Calculated properties

[HSE06 + spin-orbit coupling] monoclinic AgCuTiTe3 in C2/m: undoped Seebeck coefficient (best conducting, 300 K) = 138 μV/K, undoped Seebeck coefficient (best conducting, 600 K) = -4 μV/K, undoped Seebeck coefficient (best conducting, 900 K) = 1 μV/K, undoped Seebeck coefficient (second, 300 K) = 543 μV/K, undoped Seebeck coefficient (second, 600 K) = 258 μV/K, undoped Seebeck coefficient (second, 900 K) = 163 μV/K
[HSE06 + spin-orbit coupling] CuAu-ordered Ga2AsP: undoped Seebeck coefficient (900 K) = -162 μV/K